Simulation summary

RuTe₂ (Pa3̄, no. 205) by r²SCAN => unit cell volume (12 atoms) 267.3 Å³
RhSi₃U₂ (P6/mmm, no. 191) by r²SCAN => unit cell volume (12 atoms) 232.4 Å³
Ag₂CuRbSeTe (Cm, no. 8) by LDA => unit cell volume (12 atoms) 343.6 Å³
AlGa₂Ni₄Y (R3̄m, no. 166) by HSE06 => unit cell volume (hexagonal axes, 24 atoms) 342.9 Å³, volume per atom 14.29 Å³